Formula & Space group & System & Theory & Result \\
\hline
Hf$_{2}$WB$_{2}$ & P4/mbm & - & PET-OMAD, quasi-harmonic to first order (on a structure that the potential relaxed and DFT didn't) & mean linear thermal expansivity at 300 K calculated with a machine-learned force field (MLFF) 6.0 ppm/°C; mean linear thermal expansion coefficient from 300 to 1000 K predicted by a machine-learning potential 6.7 ppm/°C; MLIP-predicted mode-averaged Gruneisen parameter at T = 300 K 1.36; α$_{a}$(300 K) from a machine-learned interatomic potential 5.2 ppm/°C; α$_{b}$ (300 K, MLIP) 5.2 ppm/°C; α$_{c}$ (300 K, MLIP) 7.6 ppm/°C \\
BiGeSbO$_{6}$ & P312 & - & r2SCAN, averaged at 300 K & ⟨m$_{h}$*⟩ 0.66 mₑ \\
Bi$_{4}$Sb$_{2}$Te$_{9}$ & Cm & isolated sheet, 1 layer & PBE+D3(BJ) & energy of cleavage 0.44 J m-2 \\
LiCu$_{3}$O$_{3}$ & P4/mmm & - & r2SCAN meta-GGA & ρ 5.92 g/cm^3; E$_{hull}$ (compound itself excluded from the hull) 52 meV atom⁻¹; cohesive energy of the solid 4.07 eV atom⁻¹; density of states at the Fermi energy 0.36 per eV per atom \\